Formula & Space group & System & Functional & a-axis lattice thermal conductivity of a single 100 nm grain [W/m-K] & Grain-interior phonon thermal conductivity parallel to b at 100 nm grain size [W/m-K] & Lattice contribution to the thermal conductivity along c within one grain of size 100 nm [W/m-K] \\
\hline
CsBe$_{2}$(BO$_{3}$)F$_{2}$ & R32, rhombohedral & for T = 300 K & r²SCAN & 4.0 & 4.0 & 1.0 \\
ScAlCO & R-3m & at 300 K & r²SCAN & 11 & 11 & 6.3 \\
RuO(PO$_{4}$) & C2/c, monoclinic & for T = 300 K & r²SCAN & 8.2 & 3.2 & 10 \\
ZnBeSe$_{2}$ & Pna2$_{1}$, orthorhombic & for T = 600 K & r²SCAN & 3.6 & 3.7 & 4.0 \\
ordered AgGaSe$_{1.5}$S$_{0.5}$ & C2, monoclinic & for T = 300 K & r²SCAN & 0.54 & 0.54 & 0.49 \\
LaBiO$_{2}$Se & P2$_{1}$/m, monoclinic & for T = 300 K & r²SCAN & 1.2 & 3.4 & 2.2 \\
BaBiBO$_{4}$ & P2$_{1}$/m, monoclinic & for T = 600 K & r²SCAN & 0.68 & 1.7 & 1.1 \\
Ca2PI & R-3m & at 300 K & r2SCAN+rVV10 & 2.9 & 2.9 & 1.2 \\
Rb$_{3}$Sc$_{3}$ThTe$_{8}$ & R-3m, rhombohedral & for T = 300 K & r2SCAN+rVV10 & 1.3 & 1.3 & 0.84 \\
AgScP$_{2}$O$_{7}$ & C2, monoclinic & for T = 300 K & r²SCAN & 2.4 & 1.7 & 2.8 \\
Hg$_{2}$P$_{3}$Cl & C2/c, monoclinic & for T = 300 K & r²SCAN & 1.4 & 1.2 & 1.2 \\
LaFeAsO & P4/nmm, tetragonal & for T = 600 K & r²SCAN & 4.9 & 4.9 & 1.6 \\